DFT results

compound	space group	method	remark	result
FeF2 (iron difluoride)	P42/mnm	AM05	not the ground state	unit cell volume 71.72 Å³; number of formula units Z 2; volume per atom 11.95 Å³
BaSr2Hf3O9	Cmmm	WC	-	cell volume 418.7 Å³; number of formula units Z 2
GaAu4Hf	Cmmm	rMS-RPBEl	-	unit-cell volume 208.5 Å³; number of atoms in the cell 12
Pd5Sr	P6/mmm	LDA	-	unit cell volume 105.4 Å³; number of atoms in the cell 6
NaLuSe2	R-3m	r2SCAN	-	volume of the unit cell (hexagonal axes, 12 atoms) 294.4 Å³; volume per atom 24.53 Å³
ZrPt11S24	R-3	rev-vdW-DF2	-	unit cell volume (hexagonal axes) 2061 Å³; number of atoms in the cell 108; volume per atom 19.08 Å³
MoMn3O6	R-3	r2SCAN+U	-	cell volume (hexagonal axes, Z = 6) 706.2 Å³; volume per atom 11.77 Å³
L10 CuAu	-	PET-OMAD-S (machine-learned potential)	-	volume of the conventional unit cell (Z = 1) 28.37 Å³; volume per atom 14.18 Å³
YBiO4	P2/c	PBEsol	-	unit cell volume (Z = 2) 156.0 Å³
LiNaKP7	P-1	r2SCAN	-	unit-cell volume (20 atoms) 488.2 Å³; volume per atom 24.41 Å³
Nb2VSb	Ama2	r2SCAN	-	unit cell volume (16 atoms) 276.8 Å³
HfLu3N4	Cmmm	PBEsol	-	unit cell volume 199.7 Å³; number of formula units Z 2; volume per atom 12.48 Å³
Ba2TiGeO6	Fm-3m	rigid-ion Morse (force field)	-	unit cell volume 496.4 Å³; number of atoms in the cell 40; volume per atom 12.41 Å³
RhRu11	Pmm2	SevenNet-0 (machine-learned potential)	-	conventional cell volume (12 atoms) 168.7 Å³
MnGeP2	I-42d	rVV10	-	unit-cell volume 329.3 Å³; number of formula units Z 4; volume per atom 20.58 Å³
TiZr2Te6	P-3m1	r2SCAN+D3(BJ)	-	volume of the unit cell (Z = 1) 264.5 Å³